First-principles data

Compound  Symmetry  System  Theory  Remark  Result
Ta₄AlGa  I422  -  PET-MAD-S 1.6 (machine-learned potential)  without LO-TO splitting  ω_max(Γ) 413 cm-1
P-4m2 CdZnTe2(001) [zincblende (100)] on I4/mmm Sr3Ti2O7(001)  -  -  r2SCAN+rVV10 with HSE06 band edges  -  VBO (film − the substrate) 2.12 eV; CBO (film − the substrate) 0.20 eV
CsNaPdBi2  Cmcm  -  r2SCAN+rVV10  -  Na quadrupolar coupling constant C_Q (absolute value) 2.03 MHz; position of the highest-frequency peak in the sodium NQR spectrum 1.02 MHz; main component V_zz of the EFG tensor at Bi 53.8 ×10²¹ V/m²; EFG asymmetry parameter η at the Bi site 0.14; Bi quadrupolar coupling constant C_Q (absolute value) 549 MHz; position of the highest-frequency peak in the bismuth NQR spectrum 91.4 MHz
dipotassium tritelluride (K₂Te₃)  Pnma  Se substitutional on Te, 4c site (0.02, 0.25, 0.7), most favorable growth conditions for this defect  r2SCAN+rVV10 with HSE06 band edges  -  defect formation energy E^f for a mid-gap Fermi level 0.10 eV
Be₂(BO₃)I  R-3c  -  r²SCAN  -  bulk modulus K 85 GPa
Cd₃V/a-SiO₂ stack  -  -  r2SCAN with HSE06 band edges  a learned potential made the glass; doubtful  hole barrier height 5.46 eV
Cu₂InAlS₂Se₂(100) slab  C2  film 8.3 angstroms in thickness  HSE06  -  surface EA 3.38 eV
non-crystalline N₀.₅₇₁₄Si₀.₄₂₈₆  -  P substitutional on N  HSE06  this method failed its lab check in oxides; a learned potential made the glass  σ[ε(+1/0)] over sites, level referenced to the VBM 0.59 eV
Ba₂ZnSb₂  Ibam  -  r2SCAN + spin-orbit coupling  The undoped crystal's own electrons and holes change the coefficient by 10 μV/K or more up to 10¹⁹ per cm³ at 600 K and up to 10¹⁹ at 900 K, and the second set's often at heavier doping and lower temperature too. Those values hang on the gap, and on giving electrons and holes the same relaxation time. r2SCAN usually makes a gap too narrow. HSE06 gives these bands a gap of 0.58 eV  intrinsic Seebeck coefficient at 300 K 202 μV/K; intrinsic Seebeck coefficient at 600 K 89 μV/K; intrinsic Seebeck coefficient at 900 K 43 μV/K
Ta₅W₄Al  P4/mmm  -  r²SCAN  -  bulk modulus K 233 GPa
V₆O₅F₁₉  P1  -  r2SCAN+U+rVV10  -  theoretical density 3.48 g/cm3
LaCo₃O₆  C2/m  -  r2SCAN+U  -  shear modulus μ 80.8 GPa; modulus of elasticity in tension 208 GPa; Poisson ratio 0.29; theoretical density 5.90 g/cm3; bulk modulus −V(∂P/∂V) 162 GPa; universal anisotropy 1.4
FrNa₅P₂  Immm  -  r2SCAN+rVV10  -  distance to the convex hull 30 meV per atom; theoretical density 2.68 g/cm3; energy of formation including the spin-orbit interaction -0.405 eV per atom
K₂ThSeS₂  C2/m  S-site vacancy  DD-RSH-CAM  further charges may be stable  double donor level (2+/+) above E_v 2.77 eV; double donor level (2+/+) below E_c 1.70 eV; donor level (+/0) above E_v 3.64 eV; donor level (+/0) below E_c 0.83 eV
YMnInTe3  Pnma  -  HSE06  -  theoretical bandgap energy 1.51 eV
Co₂InGe₂  P-3m1  -  PET-OMat-S (machine-learned potential)  -  lowest q = 0 optical phonon frequency ν_opt (minus sign if imaginary) 80.37 cm-1